1. Pt3Ge [C2/m]: r²SCAN dNN(Pt–Ge) 2.43 angstrom
2. Cr(110) on a Mg-terminated KMgF3(001) substrate: r²SCAN+rVV10 with HSE06 band edges Schottky barrier height for electrons 3.72 eV
3. SrAuO2 [C2/m, no. 12], temperature: 300, carriers: electrons, doping: 19: r²SCAN best-to-worst-axis S²σ ratio at room temperature from AMSET, at the electron concentration that maximizes the best-axis S²σ 5.7, maximum n-type thermoelectric figure of merit at room temperature for an assumed κL 0.26, electron deformation potential 1.1 eV, optical dielectric constant (AMSET input) 5.8, static dielectric constant used in AMSET 13.9, effective polar phonon frequency in energy units 28 meV
4. orthorhombic CaCl2 [Pnnm, no. 58], at T = 300 K: r²SCAN+rVV10 frequency at 50% cumulative lattice thermal conductivity 70 1/cm, frequency at 90% cumulative lattice thermal conductivity 206 1/cm
5. infinite-layer SrFeO2 [P4/mmm, no. 123], at T = 300 K: r²SCAN+U median mean free path of heat-carrying phonons 9.7 nm, median group velocity of heat-carrying phonons 3.3 km s⁻¹, median phonon lifetime (heat-carrying modes) 3.6 ps
6. WSeCl4 [P-1, no. 2]: rVV10 softest optical mode frequency at q = 0 (negative if unstable) 39.70 1/cm
7. YIn7 [Fm-3m, no. 225]: r²SCAN with the coupling to phonons γ (r2SCAN, with SOC correction if any) 15.97 mJ/(mol K²)
8. Bi6TeO12 [R-3, no. 148], O self-interstitial: r²SCAN+rVV10 with HSE06 band edges (remark: further charges may be stable) 0–0 transition energy for electron capture starting from charge state +2 2.87 eV, Franck-Condon shift dFC for capture of an electron by a center of charge +2 0.77 eV, ⟨ħω⟩ (e⁻ capture, initial q = +2) 55 meV, lower bound to the Huang-Rhys S factor for electron capture at a centre in charge state +2 13.9, classical barrier for nonradiative electron capture in the +2 charge state 1.43 eV, free-to-bound emission peak (radiative electron capture, initial q = +2) 2.10 eV
9. orthorhombic MnCoSi: r²SCAN net spin moment 1.30 μB/atom
10. BaCu2Te2 [Pnma, no. 62]: r²SCAN+rVV10 (remark: without LO-TO splitting) highest optical phonon frequency at Γ 172 1/cm
11. Y4N3 [I4/mmm, no. 139]: r²SCAN elastic modulus c11 259 GPa, elastic modulus c12 68.2 GPa, elastic modulus c13 67.7 GPa, elastic modulus c33 254 GPa, elastic modulus c44 96.6 GPa, elastic modulus c66 97.6 GPa
12. PtGaCrO6 [P4_2nm, no. 102]: r²SCAN net spin moment 0.11 μB/atom
13. Hf4PdAu [P4/mmm, no. 123]: r²SCAN ε″ (interband, 3 eV) 17, ε″ (interband, 5 eV) 11
14. K3Ta2MoO9 [C2/m]: HSE magnitude of the largest Mo magnetic moment within atomic spheres 0.47 μ_B
15. CuAgZnSiSTe3 [P1], +1.6% biaxial strain in the (001) plane: MACE-MPA-0 (machine-learned potential) softest optical mode frequency at q = 0 (negative if unstable) 43.83 1/cm
16. TiP2O6F2 [P-3, no. 147]: HSE06+BSE binding energy of the first direct exciton 1.462 eV, first bright exciton energy EX 3.569 eV, refractive index at 589 nm including excitonic effects 1.908
17. Ca2MnTiO6 [P2_1/c, no. 14], at T = 300 K: r²SCAN+U cutoff frequency for 50% of the phonon heat transport in 100 nm grains 115 1/cm, cutoff frequency for 90% of the phonon heat transport in 100 nm grains 348 1/cm
18. HfCuSiAs [P4/nmm]: r²SCAN atomic volume 15.9 Å^3/atom
19. Zn5SeTe4 [I-4]: LDA heat of formation -0.44 eV/atom
20. TiMoIr6 [P-6m2, no. 187]: r²SCAN optical dielectric constant (real part, 633 nm) 21, imaginary part of the dielectric function at 633 nm 42
21. CuTaO3F [P-1, no. 2], at T = 300 K: r²SCAN median heat-carrier speed in the least thermally conductive direction 1.3 km s⁻¹, median phonon scattering time for heat-carrying modes in the direction of poorest heat conduction 10 ps
22. BaSr2Zn6 [P6/mmm, no. 191]: r²SCAN heat of formation -0.23 eV/atom
23. (100)-oriented Sc4Pd3Cu surface [P4/mmm, no. 123], terminated by 4 Sc over Pd3Cu and, on the other side, terminated by Pd3Cu over 4 Sc: r²SCAN average surface energy 1.69 J m-2, average isotropic surface stress (positive = tensile) 0.9 N/m
24. Sr3In2O5F2 [I4/mmm]: r²SCAN atomic volume 15.4 Å^3/atom